DFT results

- Ag6MgS4 in P42/nmc: HSE06 calculated band gap 1.45 eV
- In₃Al₂AsSb₄ in No. 160, -1.5% biaxial strain in the (0001) plane: PBEsol lowest optical phonon at the zone centre (negative if imaginary) 26.38 cm⁻¹
- InSbSe in Pm: r2SCAN+rVV10 formation energy -0.41 eV per atom
- BaW₆O₁₂ in No. 87: r2SCAN net magnetic moment 0.00 μB per atom